Simulation summary

We ran r2SCAN with HSE06 band edges on the point defect V_S in SrLa2S2F4 in I4/mmm (remark: further charges may be stable) and found that its unpaired electron count at charge +2 is 0.00 and its unpaired electron count at charge +1 is 1. We ran r2SCAN with HSE06 band edges on the point defect N_O in Ca2Ta2O7 in C2/m (site 2c at 0 0 0.5) (remark: further charges may be stable) and found that its unpaired electron count at charge +3 is 0.00, its unpaired electron count at charge +2 is 1, its unpaired electron count at charge 0 is 1 and its unpaired electron count at charge -1 is 0.00.